| compound | functional | volume of the unit cell [Å³] | number of formula units Z |
|---|---|---|---|
| chalcopyrite cadmium tin phosphide | r2SCAN+rVV10 | 403.5 | 4 |